First-principles data

Q: What does r2SCAN meta-GGA give for amorphous Ti57Cu33B10 (remark: a learned potential made the glass; this method failed its lab check)?
A: The total thermal conductivity (600 K) is 8.39 W/(m K).

Q: What does r2SCAN meta-GGA give for amorphous tungsten-silicon (64 at.% W and 36 at.% Si) (remark: a learned potential made the glass; this method failed its lab check)?
A: The total thermal conductivity (100 K) is 1.68 W/(m K), the total thermal conductivity (150 K) is 2.37 W/(m K), the total thermal conductivity (200 K) is 3.04 W/(m K), the total thermal conductivity (250 K) is 3.70 W/(m K), the total thermal conductivity (400 K) is 5.72 W/(m K) and the total thermal conductivity (500 K) is 7.10 W/(m K).

Task: estimate the r2SCAN meta-GGA result for amorphous titanium-zirconium-aluminum (56 at.% Ti, 32 at.% Zr and 12 at.% Al) (remark: a learned potential made the glass; some cells are partly ordered; this method failed its lab check).
Answer: total thermal conductivity (100 K) 1.87 W/(m K), total thermal conductivity (150 K) 2.63 W/(m K), total thermal conductivity (200 K) 3.36 W/(m K), total thermal conductivity (250 K) 4.09 W/(m K), total thermal conductivity (400 K) 6.28 W/(m K) and total thermal conductivity (500 K) 7.76 W/(m K)

Q: What does r2SCAN meta-GGA give for amorphous Ta51Cu27N22 (remark: a learned potential made the glass; this method failed its lab check)?
A: The total thermal conductivity (100 K) is 1.55 W/(m K), the total thermal conductivity (150 K) is 2.18 W/(m K), the total thermal conductivity (200 K) is 2.78 W/(m K), the total thermal conductivity (250 K) is 3.38 W/(m K), the total thermal conductivity (400 K) is 5.20 W/(m K) and the total thermal conductivity (500 K) is 6.44 W/(m K).